DFT results

PtTiS<sub>3</sub>O (Cm)
functional: DFT-r2SCAN
remark: doubtful: the cell and its end members may not have kept one structure
energy of mixing from TiPtO4 and TiPtS4 in the I41md structure: 63.48 meV/atom